First-principles data

Task: estimate the vdW-DF-C09 result for rhombohedral MoNb2B6 (space group R-3m, No. 166).
Answer: volume of the unit cell (hexagonal axes) 244.1 Å³ and number of atoms in the cell 27

Task: estimate the DFT-r2SCAN result for tetragonal V6Na3N11 (space group P4bm, No. 100).
Answer: volume of the unit cell (40 atoms) 555.7 Å³

Q: What does DFT-PBEsol give for cubic AlPtCuMg (space group F-43m, No. 216)?
A: The volume of the unit cell (Z = 4) is 228.4 Å³.

Q: What does DFT-PBEsol give for Ta3Mo2 (space group R-3m)?
A: The volume of the unit cell (hexagonal axes, 15 atoms) is 248.8 Å³.

Task: estimate the LAK result for vacancy-ordered double perovskite SnRb2Br6 (space group Fm-3m, No. 225).
Answer: volume of the unit cell 1227 Å³ and number of formula units Z 4

Q: What does r2SCAN+SOC give for hexagonal AgCuLa2Ge2 (space group P-6m2, No. 187)?
A: The volume of the unit cell is 139.0 Å³ and the number of atoms in the cell is 6.

Task: estimate the DFT (LDA) result for orthorhombic CrU2N3 (space group Immm, No. 71) (remark: doubtful).
Answer: volume of the unit cell 141.5 Å³ and number of formula units Z 2

Q: What does PET-MAD-S 1.6 (machine-learned potential) give for InGa2Sb3 (space group Imm2)?
A: The volume of the unit cell (12 atoms) is 370.1 Å³.

Q: What does SevenNet-l3i5 (machine-learned potential) give for rhombohedral Mo2VC2 (space group R-3m, No. 166)?
A: The volume of the unit cell (hexagonal axes) is 170.7 Å³ and the number of formula units Z is 3.

Q: What does rSCAN give for InRh2Si (space group P4/mmm)?
A: The volume of the unit cell (Z = 1) is 59.08 Å³ and the volume per atom is 14.77 Å³.

Q: What does PET-OMAD-S (machine-learned potential) give for monoclinic SnGeSi4 (space group Cm, No. 8)?
A: The volume of the unit cell (Z = 2) is 269.6 Å³.

Task: estimate the DFT-PBE result for PbCdSSe (space group Pmm2).
Answer: volume of the unit cell (4 atoms) 109.9 Å³ and volume per atom 27.47 Å³

Task: estimate the DFT-r2SCAN result for tetragonal SrB2C2 (space group I4/mcm, No. 140).
Answer: volume of the unit cell (Z = 4) 237.1 Å³ and volume per atom 11.85 Å³

Q: What does WC give for trigonal HgLiRbF6 (space group P312, No. 149)?
A: The volume of the unit cell (Z = 1) is 159.5 Å³.

Q: What does r2SCAN+rVV10 give for tetragonal Pt4Zr3Sb4 (space group I-42m, No. 121)?
A: The volume of the unit cell is 505.1 Å³ and the number of formula units Z is 2.

Task: estimate the r2SCAN+rVV10 result for tetragonal Bi2Sr4Te (space group I-42d, No. 122).
Answer: volume of the unit cell 1018 Å³ and number of formula units Z 4